Simulation summary

monoclinic Sn₂HfGeN₄ [Cm] | PET-OMat-S (machine-learned potential) | volume of the unit cell 254.0 Å³ | number of atoms in the cell 16 | volume per atom 15.87 Å³
tetragonal CaCuS₂ [P4/mmm] | PBEsol | volume of the unit cell 77.01 Å³ | number of formula units Z 1
cubic CsPbCl3 [Pm-3m] | PET-OMat-S (machine-learned potential) | volume of the unit cell (Z = 1) 188.6 Å³
tetragonal CdMgO₂ [P4/mmm] | PBEsol | volume of the unit cell (4 atoms) 46.36 Å³
tetragonal NiAuZn₂ [P4/mmm] | r2SCAN | volume of the unit cell 54.32 Å³ | number of atoms in the cell 4
trigonal ReNb₂S₃Se₃ [P3m1] | r²SCAN+D3(BJ) | volume of the unit cell 178.7 Å³ | number of formula units Z 1 | volume per atom 19.86 Å³
defect chalcopyrite HgAl₂S₄ | PET-OMAD-S (machine-learned potential) | volume of the unit cell 309.4 Å³ | number of formula units Z 2
rhombohedral TiSiC₂ [R3m] | PBEsol | volume of the unit cell (hexagonal axes, Z = 3) 139.6 Å³ | volume per atom 11.63 Å³